r2SCAN+rVV10 run on CuGaGeTe4 (I-4) finished: formation energy = -0.2 eV per atom
r2SCAN+D3(BJ)-ATM run on CaGe4O9 (C2) (remark: doubtful: it includes the strain energy of another functional's geometry) finished: formation energy = -2.1 eV per atom
HSE06 run on strontium calcium bismuth oxide (Sr2Ca3Bi2O2) (P-4m2) finished: formation energy = -1.8 eV per atom
r2SCAN run on sodium lead tantalum oxide (NaPbTaO5) (C2/c) finished: formation energy = -2.0 eV per atom
r2SCAN run on bismuth platinum oxide (BiPt3O6) (Cmmm) finished: formation energy = -0.7 eV per atom
r2SCAN run on LaRhCuZn intermetallic (R3m) finished: formation energy = -0.5 eV per atom
PBEsol run on calcium copper ruthenium silicide (CaCuRuSi2) (I-4m2) finished: formation energy = -0.5 eV per atom
r2SCAN run on Ba3Zn3Bi4 intermetallic (Cm) finished: formation energy = -0.7 eV per atom
r2SCAN+rVV10 run on cadmium selenide (P63/mmc) finished: formation energy = -0.6 eV per atom; vs experiment: CdSe (wurtzite, P63mc): formation enthalpy -34.6 kcal/mol (298 K)
r2SCAN+rVV10 run on NF3·3HF (P1) finished: formation energy = -1.2 eV per atom
LDA run on Pb4Se3Te (Cmmm) finished: formation energy = -0.5 eV per atom
r2SCAN+rVV10 run on SnTe3 (P4/nmm) finished: formation energy = -0.1 eV per atom
PBEsol run on nickel indium germanide (Ni3In2Ge) (P6/mmm) finished: formation energy = -0.2 eV per atom
r2SCAN run on TaRh4In3 (P4/mmm) finished: formation energy = -0.5 eV per atom
r2SCAN run on strontium yttrium rhodium boride (SrYRh6B4) (Pmmm) finished: formation energy = -0.7 eV per atom
HSE06 run on Mo3Rh2Cu3 intermetallic (Amm2) (remark: doubtful: it includes the strain energy of another functional's geometry) finished: formation energy = 0.2 eV per atom
PET-OMAD-S (machine-learned potential) run on indium aluminum phosphide (InAl5P6) (C222) finished: formation energy = -0.5 eV per atom
r2SCAN run on Ta3WMo8 (Immm) finished: formation energy = -0.1 eV per atom
r2SCAN+rVV10 run on PdN6O14 (P21/c) finished: formation energy = -0.2 eV per atom
r2SCAN+U run on sodium cuprate(III) (Cmcm) finished: formation energy = -1.1 eV per atom
r2SCAN run on La5Y7 intermetallic (C2/m) finished: formation energy = 0.0 eV per atom
PBEsol run on Si2GeO6 (Cc) finished: formation energy = -2.4 eV per atom
r2SCAN run on magnesium cobalt chromium sulfide (Mg2Co3CrS8) (R-3m) finished: formation energy = -0.9 eV per atom
LDA run on indium(I) chloride (Fm-3m) finished: formation energy = -0.8 eV per atom; vs experiment: InCl (cubic, P213): formation enthalpy -186.2 kJ/mol (298 K)
r2SCAN run on hafnium zirconium nitride (HfZr2N3) (P-3m1) finished: formation energy = -1.9 eV per atom
WC run on scheelite-type calcium molybdate (I41/a) (remark: doubtful: it includes the strain energy of another functional's geometry) finished: formation energy = -2.6 eV per atom; vs experiment: formation enthalpy -369.5 kcal/mol (298 K)
r2SCAN run on TaBe8Sn3Si4As16 (I-4) finished: formation energy = -0.2 eV per atom
PBEsol run on VZn3 intermetallic (Cmcm) finished: formation energy = 0.0 eV per atom
r2SCAN+rVV10 run on strontium calcium indium nitride (Sr2CaInN) (P4/mmm) finished: formation energy = -0.7 eV per atom
LDA run on Cd2HgS2Te (Imm2) (remark: doubtful: it includes the strain energy of another functional's geometry) finished: formation energy = -0.4 eV per atom
PET-MAD-S 1.6 (machine-learned potential) run on Ba2HfZrF12 (C222) finished: formation energy = -4.2 eV per atom
r2SCAN+rVV10 run on thallium ruthenium bromide (Tl2RuBr6) (C2/m) finished: formation energy = -0.7 eV per atom